Crystal, Symmetry, System, Functional, Remark, Result, experimental value
La₂Ni₄GaSn₃, P4̄m2, -, r2SCAN meta-GGA, -, plasma energy ħω_p 3.99 eV; rms Fermi velocity ⟨v_F²⟩^(1/2) 4.11 ×10⁵ m/s; ρ·λ 13.7 ×10⁻¹⁶ Ω m²; minimum plasma energy ħω_p 3.07 eV; largest principal plasma frequency 4.38 eV; resistivity scaling figure of merit ρλ for the best axis 11.1 ×10⁻¹⁶ Ω m², -
HfSe, I4₁md, -, HSE12, -, theoretical energy gap 0.25 eV, -
NbPt, Pmma, -, r2SCAN meta-GGA, -, min. optical phonon freq. at Γ (imag. as negative) 84.26 1/cm, -
Sr2MgPt4Ge3, P-4m2, -, r2SCAN meta-GGA, -, Bader volume averaged over Sr sites 17.8 Å3; Bader volume averaged over Mg sites 6.1 Å3; Bader volume averaged over Pt sites 26.5 Å3; Bader volume averaged over Ge sites 17.2 Å3, -
CaCo₃(CO₃)₄, P1, -, r2SCAN+U and HSE06, -, static dielectric constant κ 9.3, -
Pb2SrS3, Immm, on the lattice of Ba2SrS3, DFT (PBEsol), -, min. optical phonon freq. at Γ (imag. as negative) -77.81 1/cm, -
HgZnSe (Hg fraction 0.743), F4̄3m, random substitutional alloy, r2SCAN+rVV10, -, atomic volume 27.1 Å³ per atom, -
KNa2Sb, Fm-3m, -, PBEsol+D3(BJ), -, atomic volume 26.3 Å³ per atom, -
Pt2TiS6, C2/m, -, r2SCAN+rVV10, -, bulk modulus divided by modulus of rigidity 1.87; longitudinal sound velocity 3.47 km/s; transverse acoustic velocity 1.94 km/s; mean sound velocity vm 2.16 km/s; θD 238 K; minimum lattice thermal conductivity 0.56 W m⁻¹ K⁻¹, -
BaAuZn₁₁, C2/m, -, r2SCAN meta-GGA, -, atomic volume 17.0 Å³ per atom, -
C9H3Cl2NO2S, C2/c, -, r2SCAN+rVV10, -, distance to the convex hull 347 meV/atom; cohesive energy (E_coh) 5.24 eV/atom; mass density 1.89 g/cc, -
Hg2P2O7·2H2O, P-1, interstitial H, r2SCAN with HSE06 band edges, -, "E_ZPL (hole capture, initial charge -1) 2.78 eV; reorganisation energy λ for hole capture by a centre of charge -1 2.03 eV", -
Bi₂CuNbO₆, P2₁/c, -, r2SCAN meta-GGA, -, Cu–O nearest-neighbor distance 1.90 Å; Nb–O nearest-neighbor distance 1.96 Å; Bi–O nearest-neighbor distance 2.11 Å, -
SrSnSe2, Pmc21, -, r2SCAN+rVV10, -, atomic volume 27.8 Å³ per atom, -
Fe₆GaSi, P4/mmm, "Os substituting for Fe (Os_{Fe}) (site 2 of 3), x_Os = 16.7%", DFT (PBEsol), -, DOS within ~0.4 eV of EF 1.121 states/eV per atom; electron spin polarization in an energy window around EF 12.63 %; cell spin magnetic moment 8.434 μ_B; largest single-site spin moment (m_max) 2.353 μ_B, -
CsKMoSe₄, P2₁/m, -, r2SCAN+SOC, -, r2SCAN band gap with spin-orbit coupling 1.32 eV, -
BeCdSn₂P₄, I4̄, H interstitial defect (Hᵢ), "r2SCAN, against HSE06's band edges", -, donor ionization energy 0.55 eV; depth ΔE of the deepest defect level from the closer of Ec and Ev 0.55 eV; EA − EV 1.04 eV; H⁺ interstitial formation energy at the valence band edge 0.80 eV, -
zinc-blende CdS, F-43m, -, HISS, -, theoretical energy gap 2.57 eV, "band gap = 2.5 eV (β, zincblende)"
pyrochlore Sm₂Ru₂O₇, -, -, r2SCAN meta-GGA, -, average partial charge on samarium by Bader partitioning 2.22 e; average partial charge on ruthenium by Bader partitioning 1.89 e; average partial charge on oxygen by Bader partitioning -1.18 e, -
MgPb₃TeSe₃, Pm, -, PET-OMAD-S (machine-learned potential), -, atomic volume 28.0 Å³ per atom, -
CsOsCl₆, R3̄m, -, r2SCAN+rVV10, -, atomic volume 28.3 Å³ per atom, -
CdPo, F-43m, -, HSE06+D3, -, theoretical energy gap 0.27 eV, -
CaRu₂SiC, Cmcm, -, r2SCAN meta-GGA, -, Ru–C nearest-neighbor distance 1.84 Å; Ru–Si nearest-neighbor distance 2.47 Å; Ca–C nearest-neighbor distance 2.67 Å, -
La3Ag4Si4, Immm, -, r2SCAN meta-GGA, -, R(450 nm) 51 %; R(550 nm) 49 %; R(633 nm) 46 %; R(650 nm) 46 %, -
ScSi, Cmcm, -, r2SCAN meta-GGA, -, E_form -0.83 eV/atom, -
Ir(001)/Ta₂O₅(111) (B-type pentoxide structure) stack, -, -, r2SCAN+rVV10 with HSE06 band edges, -, n-type Schottky barrier 1.53 eV, -
CaLaMn₂O₆, Pmn2₁, -, r2SCAN+U, -, mass density 5.68 g/cc, "La0.5Ca0.5MnO3 (alloy, orthorhombic perovskite, Pnma): density = 5.69 g/cm³ (powder XRD Rietveld)"
K₃AlSb₂, Ibam, -, r2SCAN+rVV10, -, K 3p PDOS per atom integrated over occupied states 6.0; barycentre of the filled part of the K 3p band referenced to the valence band edge Ev -14.77 eV; Al 3p PDOS per atom integrated over occupied states 2.0; Sb 5s PDOS per atom integrated over occupied states 1.6; barycentre of the filled part of the Sb 5s band referenced to the valence band edge Ev -8.25 eV; Sb 5p PDOS per atom integrated over occupied states 4.3, -
Co₃Cu₅, P4mm, -, MS-PBEl, -, net magnetization 0.67 μB/atom, -
Ni₂Si₃, P6₃/mmc, -, HSEsol, -, DOS within ~0.2 eV of EF 0.212 states/eV per atom, -
La₂CuFeO₆, R3̄, -, r2SCAN+U, without LO-TO splitting, maximum zone-center phonon frequency (no LO-TO splitting) 621 1/cm, -
FePt₂, Cmcm, -, r2SCAN meta-GGA, -, Fe-site Vzz -1.26 ×10²¹ V/m², -